Computed values

* LuCu2O4 in I41/a, gap: own, wavelength: 248, period: 100, width: 30, height: 150: r2SCAN with the gap of VASP's r2SCAN, with independent particles 248 nm refractive index (RI) of the film 1.82, film k at 248 nm 0.65